{"formula": "Cd2GeSiAs4", "sg": "I-4", "xc": "PET-MAD-S 1.6 (machine-learned potential)", "elastic stiffness coefficient c44 [GPa]": 41.67, "Hill-averaged Poisson ratio": 0.284, "longitudinal sound speed in the polycrystalline material [km/s]": 4.443, "transverse wave speed c_T in a polycrystalline solid [km/s]": 2.439, "Debye temperature Θ_D from the average sound velocity [K]": 278.3}